W<sub>3</sub>VS<sub>8</sub> [P-6m2, no. 187] was studied in PBE+D3(BJ), where its cell volume equals 206.1 Å³, its number of formula units Z equals 1 and its volume per atom equals 17.18 Å³.
Within GGA-PBE, BaPbZr2O6 [Amm2] is found to have a volume of the conventional unit cell (20 atoms) of 301.7 Å³.
Within BEEF-vdW, Ca<sub>2</sub>Ga<sub>3</sub> [Fdd2, no. 43] is found to have a unit cell volume of 957.2 Å³ and a number of formula units Z of 8.
Within GGA-PBEsol, AgPt<sub>7</sub> [Fm-3m, no. 225] is found to have a conventional cell volume of 483.6 Å³ and a number of atoms in the cell of 32.